DFT results

According to PET-MAD-S 1.6 (machine-learned potential), MgZnRb2F6 [Fm-3m] has a formation enthalpy of -3.20 eV/atom.